Calculations on Cr2SeS [P-6m2] with r2SCAN yield a volume of the conventional unit cell of 69.36 Å³, a number of atoms in the cell of 4 and a volume per atom of 17.34 Å³.
With r2SCAN, we obtain for TiPdZn2 [F-43m] a volume of the conventional unit cell of 231.7 Å³ and a number of atoms in the cell of 16.
Calculations on Ag2HgSe2 [P-3m1] with r2SCAN+rVV10 yield a volume of the conventional unit cell of 110.3 Å³ and a number of atoms in the cell of 5.
Calculations on Sc2MgMn2Ni2Cu2Sb5 [R3m] with r2SCAN yield a volume of the conventional unit cell (hexagonal axes) of 827.0 Å³, a number of formula units Z of 3 and a volume per atom of 19.69 Å³.
With r2SCAN, we obtain for CsCl-type UAs a volume of the conventional unit cell of 44.21 Å³, a number of atoms in the cell of 2 and a volume per atom of 22.11 Å³.
With r2SCAN, we obtain for MoRu2 [C2/m] a volume of the conventional unit cell (12 atoms) of 170.4 Å³.
Calculations on Bi8Te3 [R-3m] with MACE-MPA-0 (machine-learned potential) yield a volume of the conventional unit cell (hexagonal axes) of 1210 Å³ and a number of atoms in the cell of 33.
With PBEsol, we obtain for CaAs2O6 [P-31m] a volume of the conventional unit cell (9 atoms) of 104.7 Å³.